PBEsol+DMFT run on TaNiCu (P-6m2), (11-20) surface, 4.1 Å film finished: Sommerfeld coefficient γ = 10.575 mJ/(mol K²)
PBEsol+DMFT run on RuCuAl4 (C2/m) finished: Sommerfeld coefficient γ = 3.294 mJ/(mol K²)
PBEsol+DMFT run on TiW2CN2 (Cm) finished: Sommerfeld coefficient γ = 1.098 mJ/(mol K²)
PET-OMAD-S (machine-learned potential) run on A15 Ta3Au (Pm-3n) finished: wavenumber of the lowest-lying optical phonon at the Brillouin zone centre (negative if imaginary) = 71.47 cm⁻¹, orientation-averaged linear thermal expansion coefficient αL(300 K) = 8.038 ppm/°C, macroscopic Grüneisen parameter at 300 K = 2.018, Cp at 300 K = 98.60 J/(mol K), S(298.15 K) = 168.12 J/(mol K)
r2SCAN meta-GGA run on Cu3MoZr4 (P4/mmm) finished: formation energy relative to the convex hull = 55 meV/atom, cohesive energy (E_coh) = 5.11 eV atom⁻¹, N(EF) = 0.67 per eV per atom, unenhanced Sommerfeld coefficient γ = 12.72 mJ/(mol K²), density = 7.63 g/cm³
r2SCAN meta-GGA run on La2Pt4AgSi3 (P-4m2) finished: formation energy relative to the convex hull = 73 meV/atom, cohesive energy (E_coh) = 5.76 eV atom⁻¹, N(EF) = 0.39 per eV per atom, unenhanced Sommerfeld coefficient γ = 9.2 mJ/(mol K²), density = 10.93 g/cm³, E_form (SOC) = -0.997 eV atom⁻¹
r2SCAN+U run on Mn3(PO4)2 (P21/c) finished: vibrational contribution to the entropy at 50 K = 17 J/(mol K), vibrational contribution to the entropy at 100 K = 62 J/(mol K), vibrational contribution to the entropy at 200 K = 159 J/(mol K), vibrational contribution to the entropy at 298 K = 238 J/(mol K), vibrational contribution to the entropy at 600 K = 417 J/(mol K), vibrational contribution to the entropy at 1000 K = 569 J/(mol K); vs lab value: Mn3(PO4)2 (phase not stated): standard entropy = 300 J/(mol K) (298 K)
r2SCAN meta-GGA run on Ta10Ga6C (P-31m) finished: formation energy relative to the convex hull = 0.0 meV/atom, cohesive energy (E_coh) = 6.56 eV atom⁻¹, N(EF) = 0.53 per eV per atom, unenhanced Sommerfeld coefficient γ = 21.1 mJ/(mol K²), density = 13.84 g/cm³, E_form (SOC) = -0.440 eV atom⁻¹